Simulation summary

compound; space group; system; method; result
tetragonal Au1 Cu2 Se4 Sn1; I4̄2m; -; DFT-r2SCAN; "field gradient Vzz (Cu) -0.74 ×10²¹ V/m²; field gradient's asymmetry (Cu) 0.00; quadrupole coupling size (Cu) 3.96 MHz; highest NQR line (Cu) 1.98 MHz; field gradient Vzz (Sn) -2.91 ×10²¹ V/m²; field gradient's asymmetry (Sn) 0.00"
cubic Bi3 Rh1; Im3̄; -; HSE06, intrinsic part, bands filled at 300 K; "spin Hall conductivity in HSE06 127 ħ/e S/cm; spin Hall conductivity in HSE06 with the spin along its own flow 28 ħ/e S/cm"
monoclinic Ag2 Cd1 Ge1 Se3 Te1; Cm; -; HSE06 with spin-orbit coupling where it matters, averaged at 300 K, over all directions; mean hole mass in HSE06 0.42 mₑ
rhombohedral B4 La1 O12 Y3; R32; holes; HSE06 + SOC; "Seebeck coefficient at 900 K (doping 1e+18 per cm³) 769 μV/K; Seebeck coefficient at 900 K (doping 1e+19 per cm³) 571 μV/K; Seebeck coefficient at 900 K (doping 1e+20 per cm³) 375 μV/K; Seebeck coefficient at 900 K (doping 1e+21 per cm³) 194 μV/K"
monoclinic Fe4 Mo1 O15 Sr5; C2/m; -; r2SCAN+U shifted to the HSE06 gap; "refractive index at 589 nm (nearly perpendicular to the bc plane) 1.78; refractive index at 589 nm (along b) 1.97; refractive index at 589 nm (at 7° from c) 2.13"
rhombohedral I6 Pb1 Rb2 Zn1; R3; -; r2SCAN+rVV10; volume 45.2 Å³ per atom
monoclinic Ba2 Li3 N4 Ta1; C2/c; holes; r2SCAN + SOC; "Seebeck coefficient at 600 K (doping 1e+18 per cm³) 796 μV/K; Seebeck coefficient at 600 K (doping 1e+19 per cm³) 598 μV/K; Seebeck coefficient at 600 K (doping 1e+20 per cm³) 400 μV/K; Seebeck coefficient at 600 K (doping 1e+21 per cm³) 203 μV/K"
VRhAs; Pnma; (001) surface, ending in V over As; DFT-r2SCAN; tensile surface stress averaged over directions 0.9 N/m